Computed values

Crystal	Space group	Case	Functional	Result
NaIn	Pm-3m	(110) surface, 8.0 Å film	PET-OMAD-S (machine-learned potential)	specific surface energy 0.4 J m⁻²
inverse spinel CuFe2O4	Imma	-	r²SCAN	energy gain of the most stable spin configuration, collinear or otherwise, over ferromagnetic alignment 213 meV per magnetic atom
Hf₂SSe₃	Pm	2D slab, layer number N = 1	r2SCAN+D3(BJ)	cleavage energy 0.3 J m⁻²
BaHf₂S₄	P2/m	-	r²SCAN	spectral width of the transparent region above the lowest plasmon frequency 0.00 eV; width of the spectral range with hyperbolic behavior 0.56 eV; chroma C* 15; L* 43; CIELAB a* 12; b* component in CIE L*a*b* color space -9